Compound, Symmetry, System, Method, Remark, Result
monoclinic C18H18O2S2, P2_1/c, -, r2SCAN+rVV10, -, ΔE_hull 146 meV atom⁻¹; cohesive energy per atom 4.94 eV/atom; volumetric mass density 1.41 g/cm³
rhombohedral BiInO2, R-3m, -, r2SCAN+rVV10, -, V/N 17 A^3/atom
Hf5TaRu4, P4/mmm, 99Ru Mössbauer spectrum, r²SCAN, -, average isomer shift relative to Ru metal -0.09 mm/s
ZnInAlSeTe3, P1, -, vdW-DF2, -, wavenumber of the lowest-lying optical phonon at the Brillouin zone centre (negative if imaginary) 56.56 1/cm
monoclinic Ca2Zn2As3, C2/m, mobile electrons, r2SCAN + SOC, "The undoped crystal's own electrons and holes change the coefficient by 10 μV/K or more up to 10¹⁸ per cm³ at 600 K and up to 10¹⁹ at 900 K, and the second set's often at heavier doping and lower temperature too. Those values, of which some even have their sign reversed, hang on the gap, and on giving electrons and holes the same relaxation time. r2SCAN usually makes a gap too narrow. HSE06 gives these bands a gap of 0.80 eV", Seebeck coefficient α for a doping density of 1e+18/cm³ at 900 K 23 μV/K; Seebeck coefficient α for a doping density of 1e+19/cm³ at 900 K -214 μV/K; Seebeck coefficient α for a doping density of 1e+20/cm³ at 900 K -213 μV/K; Seebeck coefficient α for a doping density of 1e+21/cm³ at 900 K -62 μV/K
tetragonal HfNb2Pt, P4_2/mmc, in the unit cell of TiNb2Pt, LDA, -, DOS near EF (about ±0.2 eV) 0.662 states/eV per atom
monoclinic Ca2BiF, P2_1/c, "V_Ca defect, site multiplicity 4, Wyckoff letter e, coordinates 0.04 0.24 0.38", r2SCAN+rVV10 with HSE06 band edges, further charges may be stable, (-/2-) double acceptor level above the valence band 0.33 eV; (-/2-) double acceptor level below the conduction band 1.23 eV
NaAgPuCl6, P-31c, -, r2SCAN+U, -, magnetic moment on the silver atom -0.03 μ_B; magnetic moment on the plutonium atom 3.91 μ_B
orthorhombic MgNb2O6, Pbcn, "V_O migration, ion charge: -2, path: the easiest", r2SCAN on a learned potential's paths, -, migration barrier 1.05 eV
triclinic La6OsI10, P-1, -, r2SCAN+rVV10, -, per-atom electron population of the occupied I(5p) states 5.3; occupied I 5p band centre relative to the VBM -4.02 eV
orthorhombic GaSbS, Cmc2_1, -, r2SCAN+rVV10, -, mean Ga Bader volume 15.4 Å3; mean Sb Bader volume 34.2 Å3; mean S Bader volume 26.6 Å3
hexagonal Mg3Pd2AuGa3, P-62m, -, GGA-PBEsol, without LO-TO splitting, highest optical phonon frequency at Γ 273 1/cm
monoclinic V5Mo5Cr2, C2/m, -, r²SCAN, -, per-atom electron population of the occupied V(3d) states 3.9; EF-referenced center of mass of the occupied V 3d partial DOS -1.62 eV; per-atom electron population of the occupied Mo(4d) states 5.3; EF-referenced center of mass of the occupied Mo 4d partial DOS -2.51 eV; per-atom electron population of the occupied Cr(3d) states 5.2; EF-referenced center of mass of the occupied Cr 3d partial DOS -1.66 eV
ScCoCuSi2, I-4m2, -, r²SCAN, -, Sc 3d PDOS at EF (states/eV/Sc atom) 0.50; Co 3d PDOS at EF (states/eV/Co atom) 0.45; Cu 3d PDOS at EF (states/eV/Cu atom) 0.071; Si 3p PDOS at EF (states/eV/Si atom) 0.17
Al2B4As3PSb2, Cm, -, PET-OMAD-S (machine-learned potential), -, bulk elastic modulus 93 GPa
hexagonal SrHfSi3O9, P-6c2, -, r²SCAN, -, effective mass of electrons 0.54 m₀
Bi2MgO6, P42/mnm, O 1s core level, HSE06, -, binding energy EB (E_VBM = 0) 526.34 eV
orthorhombic La2Mg4RuPd, Amm2, -, r²SCAN, -, elastic tensor component C11 69.3 GPa; elastic tensor component C12 50.7 GPa; elastic tensor component C13 33.5 GPa; elastic tensor component C22 77.2 GPa; elastic tensor component C23 30.3 GPa; elastic tensor component C33 92.1 GPa
tetragonal SrAlCmO4, I4mm, -, r²SCAN, -, ΔE_hull 3 meV atom⁻¹; cohesive energy per atom 6.29 eV/atom; volumetric mass density 8.25 g/cm³; M_tot 0.00 μB per formula unit; formation energy E_f calculated with spin–orbit coupling (SOC) -3.349 eV/atom
rhombohedral FeInF6, R-3, -, HSE06, -, calculated electronic band gap 5.1 eV
rhombohedral Na2LiInCl6, R3, -, HSE06+BSE, -, ground-state direct-exciton binding energy 1.702 eV; energy of the first bright exciton 4.064 eV; n(589 nm) with excitonic effects 1.820
hexagonal Hf4AlC2O, P-6m2, -, r²SCAN, -, G 117 GPa; Young's modulus (Y) 287 GPa; Poisson's ratio (μ) 0.22; volumetric mass density 11.3 g/cm³; K 174 GPa; universal anisotropy index A^U 0.16
monoclinic CmS2Br2, C2/m, -, HSE06, -, calculated Eg (direct) 2.27 eV; calculated band gap including spin-orbit coupling 2.23 eV
rhombohedral Y4P2Te, R-3m, -, r2SCAN+rVV10, "metallic, and in good metals electrons carry most of the heat", Pugh ratio (K/G) 1.72; longitudinal wave velocity 4.97 km/s; transverse elastic wave velocity vt 2.84 km/s; Debye-averaged speed of sound 3.16 km/s; TD 315 K; lower limit of lattice thermal conductivity 0.66 W/(m K)
monoclinic KSrB5O9, P2_1/c, -, r²SCAN, -, Vzz at the K nucleus 2.36 ×10²¹ V/m²; K-site field-gradient asymmetry parameter 0.87; unsigned quadrupole coupling constant (QCC) of K 3.45 MHz; max. NQR freq. (K) 1.93 MHz; Vzz at the Sr nucleus -6.06 ×10²¹ V/m²; Sr-site field-gradient asymmetry parameter 0.71
RbKSeS, P3m1, on the lattice of CsKSeS, rMS-RPBEl, -, calculated minimum direct band gap 1.707 eV
triclinic CuRe2O8, P-1, -, r2SCAN+rVV10, -, mh* (∥ layers) 4.0 m₀; mh* (DOS) 3.9 m₀; VB effective density of states at 300 K 1.9e+20 cm⁻³; VB1–VB2 splitting in the spin channel of the VBM 0.87 eV; E_VBM − E_VBM(opposite spin) 0.61 eV
hexagonal UAuGa, P6_3/mmc, -, GGA-PBEsol, -, E_form -0.3 eV/atom
tetragonal NaGdMo2O8, I-4, -, r²SCAN, -, ΔE_hull 0.0 meV atom⁻¹; cohesive energy per atom 5.86 eV/atom; volumetric mass density 5.38 g/cm³
orthorhombic Ca3Ru2Ga9, Immm, Ru-99 Mossbauer data, r²SCAN, -, Ru isomer shift relative to Ru metal -0.58 mm/s; electric quadrupole interaction parameter eQV_zz for ruthenium 0.30 mm/s; Vzz at the Ru nucleus 3.91 ×10²¹ V/m²; Ru-site field-gradient asymmetry parameter 0.99
SrMgAu11, C2/m, -, r²SCAN, -, 400–700 nm absorption cross section per volume of a sphere in water in the small-particle limit 27 μm²/μm³; 700–1350 nm absorption cross section per volume of a sphere in water in the small-particle limit 3.3 μm²/μm³
tetragonal Sr2IO6, P4/mnc, -, r²SCAN, -, net magnetization 0.1 μB per atom